DFT results

r2SCAN gives Ca$_{3}$Cu$_{2}$Ag$_{4}$ (space group #12) a formation energy of -0.2 eV per atom. PBEsol gives MoWSe2Te2 (space group P-6m2) (remark: doubtful: it includes the strain energy of another functional's geometry) a formation energy of -0.3 eV per atom. r2SCAN predicts that Sr$_{5}$In$_{6}$ (space group #187) has a formation energy of -0.5 eV per atom. r2SCAN gives Np$_{2}$Ni$_{3}$P$_{4}$ (space group #115) a formation energy of -1.0 eV per atom. r2SCAN+rVV10 predicts that Li$_{3}$At$_{2}$Cl (space group #44) has a formation energy of -1.4 eV per atom. rVV10 predicts that Nb$_{3}$SeS$_{8}$ (space group #12) has a formation energy of -0.8 eV per atom. PBEsol gives SrBa$_{3}$Ti$_{4}$O$_{12}$ (space group #38) a formation energy of -3.2 eV per atom. PBE+D3 predicts that Sm$_{2}$Ti$_{2}$O$_{5}$S$_{2}$ (space group #139) has a formation energy of -2.9 eV per atom. r2SCAN gives YTc$_{3}$B$_{2}$ (space group #191) a formation energy of -0.3 eV per atom. r2SCAN predicts that BeHgMnTe$_{3}$ (space group #44) (remark: not the ground state) has a formation energy of -0.4 eV per atom. r2SCAN+rVV10 gives C₁₄H₁₁AgN₆O₃ (space group No. 2) a formation energy of -0.1 eV per atom. r2SCAN predicts that Ba$_{3}$Bi$_{2}$WO$_{9}$ (space group #165) has a formation energy of -2.4 eV per atom. When PtS (P42/mmc) is measured, the formation enthalpy is -20.18 kcal/mol (298 K). HSE06 gives platinum(II) sulfide (space group #186) (remark: doubtful: it includes the strain energy of another functional's geometry) a formation energy of 0.0 eV per atom. HSE06 predicts that Co2AuSi2 (space group P4/mbm) (remark: doubtful: it includes the strain energy of another functional's geometry) has a formation energy of -0.1 eV per atom. r2SCAN gives Sr$_{8}$Ga$_{3}$ (space group #2) a formation energy of -0.2 eV per atom. PET-OMAD-S (machine-learned potential) predicts that lanthanum tungsten nitride (space group #11) (remark: doubtful: it relaxed to a cell whose proportions differ from the given one's by over 8%) has a formation energy of -0.9 eV per atom. r2SCAN+rVV10 predicts that SrPd$_{2}$Bi (space group #59) has a formation energy of -0.6 eV per atom. LAK predicts that RbKTl$_{2}$BrCl$_{3}$ (space group #6) (remark: doubtful: it includes the strain energy of another functional's geometry) has a formation energy of -1.8 eV per atom. r2SCAN gives Ag$_{2}$InSn$_{2}$ (space group #2) a formation energy of 0.1 eV per atom. r2SCAN+rVV10 predicts that NiBTe3 (space group P-31m) has a formation energy of -0.1 eV per atom. r2SCAN gives GdFeSi (space group P4/nmm) a formation energy of -0.5 eV per atom. LAK gives MoCu$_{3}$S$_{4}$ (space group #215) (remark: doubtful: it includes the strain energy of another functional's geometry) a formation energy of -0.5 eV per atom. r2SCAN gives ScC$_{6}$As (space group #186) a formation energy of 0.8 eV per atom. vdW-DF3-opt2 predicts that CaSn$_{2}$P$_{2}$ (space group #166) has a formation energy of -0.6 eV per atom. r2SCAN gives Sc2MgCo (space group P4/mmm) a formation energy of -0.2 eV per atom. As measured, GeO (phase not stated) has a formation enthalpy of -261.9 kJ/mol (298 K). r2SCAN gives germanium monoxide (space group #19) a formation energy of -1.2 eV per atom. r2SCAN gives Y$_{2}$Sc$_{4}$C$_{3}$Bi$_{3}$ (space group #15) a formation energy of -0.8 eV per atom. r2SCAN+rVV10 gives KCmNb$_{6}$Cl$_{18}$ (space group #146) a formation energy of -1.8 eV per atom. r2SCAN+U predicts that ZnVF$_{6}$ (space group #2) has a formation energy of -2.9 eV per atom. r2SCAN predicts that CeRu2Al10 (space group Cmcm) has a formation energy of -0.6 eV per atom. PBEsol gives ZnAl6SiN8 (space group P-42m) a formation energy of -1.3 eV per atom. MACE-MPA-0 (machine-learned potential) predicts that Hg$_{5}$S$_{4}$Te (space group #82) has a formation energy of -0.1 eV per atom.